Computed values

Y2CdGe2 (P4/mbm), (001) surface, ending in 2 Y over CdGe2 | r²SCAN | work function Φ 3.6 eV
Ta3MoN4 (P2/m), (110) surface, 12.5 Å film | PBEsol | work function Φ 4.5 eV